Calculations on HfZr3Pd12 (P4/mmm) with r2SCAN yield an unscreened plasma frequency of 2.46 eV, a Fermi-surface rms average of v<sub>F</sub> of 3.67 ×10⁵ m/s, a ρλ of 40.2 ×10⁻¹⁶ Ω m², a minimum unscreened plasma frequency of 2.21 eV, an ω<sub>p</sub>,max of 2.57 eV and a ρλ product along the best axis of 36.9 ×10⁻¹⁶ Ω m².

Calculations on P63/mmc Cd(10-10) on Pnnm In4Se3(010) with r²SCAN+rVV10 (remark: this method failed a lab check: work of separation) yield a work of separation per unit area of 0.362 J/m².

Calculations on interstitial H in CaSc2O4 (Fd-3m) with r²SCAN with HSE06 band edges yield a (1+/1-) transition level above the valence band of 3.94 eV and a (1+/1-) transition level below the conduction band of 1.63 eV.

Calculations on a Bi interstitial in CuBiO<sub>2</sub> (#11) (under the most favorable growth conditions for the defect) with r²SCAN+rVV10 with HSE06 band edges (remark: further charges may be stable) yield a defect formation energy E^f for a mid-gap Fermi level of 2.60 eV.